Simulation summary

CsDyMnS3 [Cmcm, #63] was studied in r2SCAN+rVV10, where its electron effective mass for density of states calculations equals 3.3 m_e, its effective conduction band density of states (300 K) equals 1.5e+20 per cm³, its energy of the next same-spin conduction band above the lowest conduction band equals 0.05 eV, its mh* equals 4.9 m_e, its hole density-of-states effective mass equals 7.8 m_e and its effective DOS Nv (T = 300 K) equals 5.5e+20 per cm³.
Within r2SCAN+rVV10, C10H8N2O3S [P-1] is found to have an electron effective mass for density of states calculations of 5.7 m_e, an effective conduction band density of states (300 K) of 3.5e+20 per cm³, an energy separation to the next conduction band of 0.10 eV, a mh* of 7.1 m_e, a hole density-of-states effective mass of 9.0 m_e and an effective DOS Nv (T = 300 K) of 6.7e+20 per cm³.
Within r2SCAN+U+rVV10, RbAgMnCl5 [C2/c, #15] is found to have an electron effective mass for density of states calculations of 5.6 m_e, an effective conduction band density of states (300 K) of 3.4e+20 per cm³, an energy of the next same-spin conduction band above the lowest conduction band of 4.25 eV, a mh* of 4.6 m_e, a hole density-of-states effective mass of 8.4 m_e and an effective DOS Nv (T = 300 K) of 6.1e+20 per cm³.
Within r2SCAN+U+rVV10, Tl3Mn2GeCl9 [P-3m1] is found to have an electron effective mass for density of states calculations of 1.0 m_e, an effective conduction band density of states (300 K) of 2.6e+19 per cm³, an energy of the next same-spin conduction band above the lowest conduction band of 0.16 eV, a mh* of 1.3 m_e, a hole density-of-states effective mass of 2.0 m_e and an effective DOS Nv (T = 300 K) of 6.8e+19 per cm³.